First-principles data

According to DFT (PBE), hcp silver has a volume of the unit cell of 35.68 Å³, a number of atoms in the cell of 2 and a volume per atom of 17.84 Å³.
At the DFT (PBEsol) level, Zn2CdC3N6 (C2/m) shows a conventional cell volume (24 atoms) of 270.6 Å³.
According to r2SCANh, Bi2SeS2 (P-3m1) has a volume of the conventional unit cell (Z = 1) of 142.2 Å³.
At the MACE-MPA-0 (machine-learned potential) level, LiYCu4 (F-43m) shows a conventional cell volume of 374.3 Å³, a number of atoms in the cell of 24 and a volume per atom of 15.60 Å³.
At the r2SCAN meta-GGA level, orthorhombic tantalum disilicide (TaSi2) (Pnma, no. 62) shows a unit-cell volume of 182.8 Å³, a number of atoms in the cell of 12 and a volume per atom of 15.23 Å³.
According to DFT (PBEsol), orthorhombic MnNb (Cmmm, no. 65) has a volume of the unit cell (4 atoms) of 56.12 Å³.
At the DFT (PBE) level, tetragonal WMoPb2O8 (I-4, no. 82) shows a cell volume (24 atoms) of 374.9 Å³ and a volume per atom of 15.62 Å³.
At the HSE06 hybrid DFT level, tetragonal PaHoO4 (I4_1/amd, no. 141) shows a unit-cell volume of 302.4 Å³ and a number of atoms in the cell of 24.
At the MACE-MPA-0 (machine-learned potential) level, SnCdZn5O7 (R3m) shows a volume of the unit cell (hexagonal axes) of 575.8 Å³ and a number of atoms in the cell of 42.
According to PET-MAD-S 1.6 (machine-learned potential), brookite titanium dioxide has a unit cell volume (Z = 8) of 257.4 Å³.
At the r2SCAN+rVV10 level, orthorhombic Li2FrAt3 (Cmcm, no. 63) shows a cell volume of 987.6 Å³, a number of formula units Z of 4 and a volume per atom of 41.15 Å³.
According to rev-vdW-DF2, YTaO4 (P-4m2) has a unit cell volume of 68.72 Å³ and a number of formula units Z of 1.
At the r2SCAN+rVV10 level, monoclinic ZrAg2I8 (C2/m, no. 12) shows a unit cell volume (22 atoms) of 886.8 Å³.
At the HSE06 hybrid DFT level, triclinic HgCu2Br2I2 (P1, no. 1) shows a volume of the conventional unit cell of 222.8 Å³ and a number of formula units Z of 1.
According to r2SCAN meta-GGA, rhombohedral Zn3Be2Se2Te3 (R3m, no. 160) has a unit cell volume (hexagonal axes, Z = 3) of 718.5 Å³ and a volume per atom of 23.95 Å³.
At the PET-OMat-S (machine-learned potential) level, stannite-type copper cobalt tin selenide shows a unit-cell volume (Z = 2) of 371.6 Å³.